First-principles data

MoTaS<sub>4</sub> in Cm by DFT (r2SCAN) -> V/N 20 Å^3/atom
Nb2B3 in Cmcm by time-dependent LDA -> TDDFT principal electron energy-loss peak position 23.9 eV
ZnCu<sub>2</sub>Na<sub>2</sub>Te<sub>3</sub> in P6<sub>3</sub>mc by the Wannier-Mott model (on r2SCAN's masses and permittivity) -> Wannier exciton Bohr radius a<sub>X</sub> 36.3 Å, excitonic binding energy E<sub>B</sub> from the Mott–Wannier model 0.027 eV
CaF2 in Pnma, (010) surface, 3.6 Å film by DFT (r2SCAN) -> calculated E<sub>g</sub> 8.5 eV [measured: bulk CaF2 (Fm-3m): band gap 12.0 eV (298 K)]
Rb2Zr2O5 in P-6m2 by DFT (r2SCAN) -> magnetic moment 0.0 μ_B/atom
BiAcI in Cmcm, wavelength: 633, thickness: 10 by r2SCAN, for the best-conducting or the mean polarisation -> lowest plasmon excitation energy (polarization-averaged or polarized along the best-conducting direction) 11.28 eV, photon energy at which the imaginary part of the interband dielectric function reaches 1 (highest-conductivity polarization or polarization average) 0.44 eV
MnF<sub>2</sub> in P-31m by DFT (r2SCAN) -> mass per unit volume 4.05 g/cm³, energy of cohesion 4.52 eV/atom [measured: MnF2 (P42/mnm): density 3.98 g/cm³ (given as specific gravity), cohesive energy 4.44 eV per atom (heats of formation)]
PaScPb<sub>2</sub>O<sub>6</sub> in R3 by DFT (r2SCAN) -> mass per unit volume 8.64 g/cm³, decomposition energy (negative if stable) 65 meV per atom, energy of cohesion 6.08 eV/atom
Cr<sub>5</sub>Ag<sub>4</sub>S<sub>10</sub> in C2/m by r2SCAN+rVV10 -> mass per unit volume 5.13 g/cm³, decomposition energy (negative if stable) 67 meV per atom, energy of cohesion 3.96 eV/atom
Ir<sub>2</sub>TeBr<sub>5</sub> in P-1 by r2SCAN+D4 -> magnetic moment 0.0 μ_B/atom
Mn3O4 in R-3m, element: Mn by PBEsol+U+V -> average U value from linear response theory 6.91 eV, linear-response inter-site V averaged over the ligands 1.06 eV, d-orbital contribution to the valence band maximum from PBEsol+U+V 30 %
Tc<sub>2</sub>TaSi in Fm-3m by DFT (r2SCAN) -> mass per unit volume 11.63 g/cm³, decomposition energy (negative if stable) 15 meV per atom, energy of cohesion 6.82 eV/atom, N(E<sub>F</sub>) 0.56 per eV per atom
IrAg<sub>2</sub>Cl<sub>6</sub> in R-3 by vdW-DF3-opt2 -> mass per unit volume 5.18 g/cm³, decomposition energy (negative if stable) -14 meV per atom, N(E<sub>F</sub>) 1.07 per eV per atom
Li<sub>2</sub>SbTe<sub>9</sub> in P-3m1 by r2SCAN+rVV10 -> solar absorption efficiency of a flat surface 28 %, −ε<sub>1</sub>/ε<sub>2</sub> at 633 nm 0.70, 633 nm reflectivity 65 %, daylight transmittance at a film thickness of 10 nm 27 %, reflectance difference between polarizations at 633 nm 10 points, ratio of the second-largest to the largest principal plasma energy 1
WNb<sub>5</sub> in Cmmm by isotropic Eliashberg theory in PBEsol -> superconducting transition temperature from isotropic Eliashberg theory 8.5 K
PdMgLi<sub>2</sub>O<sub>3</sub> in Pmmn, temperature: 300 by DFT (PBEsol) -> κ<sub>L</sub> in the highest-conductivity direction (BTE, PBEsol, 300 K) 24.85 W m⁻¹ K⁻¹, directionally averaged isotopically pure lattice thermal conductivity κ<sub>lat</sub> at 300 K from the Boltzmann transport equation with the PBEsol functional 13.14 W m⁻¹ K⁻¹, proportion of heat-carrying phonon scattering caused by 4-phonon interactions at 300 K (Peierls-Boltzmann equation, DFT-PBEsol) 9 %, PBEsol BTE phonon MFP at 50% thermal conductivity accumulation at 300 K 22.9 nm
LuLiTe<sub>2</sub> in R-3m by r2SCAN+rVV10 -> formation energy per atom -1.4 eV/atom
RbSbF6 in R-3 by DFT (r2SCAN) -> magnetic moment 0.0 μ_B/atom
YScO3 in Pnma by DFT (r2SCAN) -> formation energy per atom -3.9 eV/atom
ZnPbF<sub>6</sub> in R-3 by r2SCAN+rVV10 -> magnetic moment 0.0 μ_B/atom
K<sub>2</sub>HBr in P4/mmm by DFT (PBE) (remark: doubtful: the cell and its end members may not have kept one structure) -> energy of mixing ΔE<sub>mix</sub> (reference states: KBr and KH, both in space group Fm-3m) 66.39 meV per atom
pyrochlore Mn<sub>2</sub>In<sub>2</sub>O<sub>7</sub> by PBE+U -> formation energy per atom -1.9 eV/atom
Sr2OTe in R-3m by DFT (PBE) (remark: doubtful) -> low-frequency dielectric constant 36
LaInSb2 in Cmcm by DFT (r2SCAN) -> ρ(300 K) 32 μΩ-cm